compound & symmetry & functional & intensity reflection coefficient at 450 nm [%] & intensity reflection coefficient at 550 nm [%] & intensity reflection coefficient at 633 nm [%] & intensity reflection coefficient at 650 nm [%] \\
\hline
CuPd4Se8 & R-3m & r²SCAN & 52 & 57 & 57 & 57 \\